DFT results

compound, symmetry, functional, result
MoCo7, P-6m2, SevenNet-l3i5 (machine-learned potential), unit-cell volume (Z = 1) 89.26 Å³; volume per atom 11.16 Å³
CdZnSe2, P3m1, Stillinger-Weber (force field), volume of the unit cell (16 atoms) 401.2 Å³; volume per atom 25.08 Å³